1. CsAlVF6 (space group F-43m): DFT (r2SCAN) conventional cell volume 519.5 Å³, number of formula units Z 4, volume per atom 14.43 Å³
2. Ta2Nb3Ti2 intermetallic (space group R-3m): DFT (PBEsol) conventional cell volume (hexagonal axes) 360.3 Å³, number of formula units Z 3, volume per atom 17.16 Å³
3. InGa3As2SbP (space group Pm): AM05 conventional cell volume 203.6 Å³, number of formula units Z 1
4. Ti3ZnGa8 intermetallic (space group P4/mmm): DFT (r2SCAN) conventional cell volume (12 atoms) 182.2 Å³, volume per atom 15.18 Å³
5. Rb2H2Te (space group C2/c): mBEEF conventional cell volume 637.5 Å³, number of formula units Z 4
6. AsNF2 (space group Cmc2_1): PBEsol+D3(BJ) conventional cell volume 230.5 Å³, number of formula units Z 4
7. Y3Ga4N7 (space group C2/m): DFT (r2SCAN) conventional cell volume 338.0 Å³, number of formula units Z 2, volume per atom 12.07 Å³
8. zinc hafnium oxide ZnHfO3 (space group R3c): DFT (PBEsol) conventional cell volume (hexagonal axes, Z = 6) 344.1 Å³, volume per atom 11.47 Å³
9. WPt7 intermetallic (space group I4/mmm): GFN1-xTB (tight binding) conventional cell volume 275.6 Å³, number of formula units Z 2
10. manganese iron hafnium nitride MnFeHfN3 (space group Pnma): DFT (r2SCAN) conventional cell volume (24 atoms) 254.6 Å³
11. Rb2CeI4Cl2 (space group C2/m): r2SCAN+rVV10 conventional cell volume (18 atoms) 703.3 Å³, volume per atom 39.07 Å³
12. sodium lithium scandium fluoride Na2LiScF6 (space group Fm-3m): DFT (PBEsol) conventional cell volume (40 atoms) 494.6 Å³, volume per atom 12.36 Å³
13. SiBr3At (space group Pmn2_1): r2SCAN+D3(BJ) conventional cell volume 380.1 Å³, number of formula units Z 2
14. lanthanum aluminium oxide (LaAlO3) (space group Imma): hybrid DFT (HSE06) conventional cell volume 216.6 Å³, number of atoms in the cell 20, volume per atom 10.83 Å³
15. 3R-copper indium oxide: r2SCAN+rVV10 conventional cell volume (hexagonal axes, Z = 3) 162.6 Å³
16. TaMo2Si2C5 (space group P3m1): DFT (LDA) conventional cell volume (10 atoms) 116.7 Å³
17. CsTlCu2Br2Cl2 (space group C2): BEEF-vdW conventional cell volume (Z = 2) 602.4 Å³
18. Sc4SbTe3 (space group Pmm2): MACE-MPA-0 (machine-learned potential) conventional cell volume (8 atoms) 205.7 Å³, volume per atom 25.71 Å³
19. NH4BF4 (space group Pnma): r2SCAN+rVV10 conventional cell volume 337.2 Å³, number of atoms in the cell 40
20. LaAg (space group Pm-3m): DFT (LDA) conventional cell volume (2 atoms) 50.94 Å³
21. CdGa4Sb4Se (space group R3m): hybrid DFT (HSE06) conventional cell volume (hexagonal axes, 30 atoms) 869.1 Å³
22. Y6Zn3Si2Ge (space group C2/m): PET-OMat-S (machine-learned potential) conventional cell volume (Z = 2) 531.8 Å³, volume per atom 22.16 Å³
23. Co2Ni5Ir2 intermetallic (space group P-1): DFT (r2SCAN) conventional cell volume (9 atoms) 104.2 Å³
24. copper (Cu): DFT (PBEsol) conventional cell volume 45.47 Å³, number of atoms in the cell 4, volume per atom 11.37 Å³
25. Sc2Ga8Al intermetallic (space group P4/mmm): DFT (r2SCAN) conventional cell volume 193.3 Å³, number of formula units Z 1
26. Ga2AlAs3 (space group Cc): DFT (PBEsol) conventional cell volume (24 atoms) 546.3 Å³
27. stannous telluride (SnTe) (space group P2_13): DFT (r2SCAN) conventional cell volume 2202 Å³, number of formula units Z 32
28. manganese cadmium gallium carbide Mn4CdGaC2 (space group P-6m2): DFT (r2SCAN) conventional cell volume (8 atoms) 96.80 Å³
29. niobium cobalt phosphide NbCoP (space group P-62m): DFT (r2SCAN) conventional cell volume 114.4 Å³, number of atoms in the cell 9, volume per atom 12.71 Å³
30. Be2Mg4TeSe2S3 (space group Cm): DFT (r2SCAN) conventional cell volume (24 atoms) 540.0 Å³
31. V2MoSeTe5 (space group Cm): rVV10 conventional cell volume (Z = 2) 456.6 Å³, volume per atom 25.37 Å³
32. strontium niobium nitride SrNb2N4 (space group P2_1/c): hybrid DFT (HSE06) conventional cell volume 961.0 Å³, number of formula units Z 8, volume per atom 17.16 Å³